Computed values

Within HSE06, RbAuSeO2 (space group C2/c) is found to have a calculated lowest direct band-gap energy E_dir of 2.556 eV. Zn2SiO4-III was studied in r²SCAN+D3(BJ)-ATM, where its calculated lowest direct band-gap energy E_dir equals 3.374 eV. Experiment gives Zn2SiO4 (willemite, R-3) a band gap of 5.4 eV. Within HSE06, cubic NaO3Cl is found to have a calculated lowest direct band-gap energy E_dir of 7.669 eV. Lu2Ni2O7 (space group Fd-3m) was studied in HSE06, where its calculated lowest direct band-gap energy E_dir equals 1.918 eV, its Voigt–Reuss–Hill shear modulus equals 133.0 GPa, its E_Hill equals 332.8 GPa, its c11 equals 386.2 GPa, its c12 equals 141.0 GPa and its c44 equals 140.4 GPa.